1. K17Be4As8 (potassium beryllium arsenide) in R-3m, NM calculation: HSE06+D3 average volume per atom 31 Å3/atom
2. L12 Fe3Pt in Pm-3m: r2SCAN+DMFT at 600 K with a fixed double counting relative DMFT spectral weight of the magnetic ions at the poorer gap edge (taken as 0 for no gap or a gap set by a wide band) 0.00 %